Calculated properties

cubic Zn3V3N [Fd-3m]; r²SCAN; unit-cell volume 1334 Å³; number of atoms in the cell 112
monoclinic ZnMnSSe [Cm]; MACE-MPA-0 (machine-learned potential); unit-cell volume (8 atoms) 183.0 Å³
tetragonal CrO5P [P4/n]; r2SCAN+U; unit-cell volume 161.6 Å³; number of atoms in the cell 14; volume per atom 11.54 Å³
GeSn2SiO8 [Imm2]; GGA-PBE; unit-cell volume 258.6 Å³; number of atoms in the cell 24; volume per atom 10.77 Å³
NiAs-type titanium monosulfide; GGA-PBE; unit-cell volume (4 atoms) 59.50 Å³
rutile titanium dioxide; CHGNet 0.3.0 (machine-learned potential); unit-cell volume (Z = 2) 64.17 Å³; volume per atom 10.69 Å³
cubic Cu4MgNd [F-43m]; r²SCAN; unit-cell volume (24 atoms) 384.0 Å³
orthorhombic Cu3PtY3La [Pmm2]; r2SCAN+rVV10; unit-cell volume 178.1 Å³; number of atoms in the cell 8
β-HgS [F-43m]; PET-OMat-S (machine-learned potential); unit-cell volume 215.8 Å³; number of formula units Z 4
tetragonal Au2NpGe2 [I4/mmm]; OFR2 (remark: not the ground state); unit-cell volume 196.1 Å³; number of formula units Z 2
monoclinic AlZn3 [C2/m]; r2SCAN+D4; unit-cell volume (Z = 2) 117.7 Å³
rhombohedral Cd4RbP2As [R-3m]; r²SCAN; unit-cell volume (hexagonal axes, Z = 3) 625.4 Å³
orthorhombic AlB5P6 [Amm2]; GFN1-xTB (tight binding); unit-cell volume 422.2 Å³; number of formula units Z 2
hexagonal vanadium diboride; HSE; unit-cell volume 22.85 Å³; number of atoms in the cell 3
tetragonal ZnPd2MgLa [I-4m2]; PET-MAD-S 1.6 (machine-learned potential); unit-cell volume 201.1 Å³; number of formula units Z 2
PbGe5 [Cm]; GGA-PBEsol; unit-cell volume 308.1 Å³; number of formula units Z 2
tetragonal HgCd2Se3 [I-4m2]; GGA-PBEsol; unit-cell volume 342.0 Å³; number of formula units Z 2
Nb5Fe [Cmmm]; MACE-MPA-0 (machine-learned potential); unit-cell volume (Z = 2) 204.8 Å³
monoclinic Fe5B2 [C2/c]; r²SCAN; unit-cell volume (Z = 4) 273.3 Å³
HgNi2P2O8 [Fddd]; PBE+U; unit-cell volume (104 atoms) 1286 Å³
tetragonal MnNb4Ta3 [P4/mmm]; r²SCAN; unit-cell volume (8 atoms) 136.7 Å³; volume per atom 17.09 Å³
orthorhombic TlCs2PO4 [Imm2]; r²SCAN; unit-cell volume (16 atoms) 343.2 Å³
cubic SnAu2Zn [Fm-3m]; r2SCAN+rVV10; unit-cell volume (16 atoms) 297.0 Å³
tetragonal Al2CuAgS4 [I-42m]; r²SCAN; unit-cell volume 315.2 Å³; number of atoms in the cell 16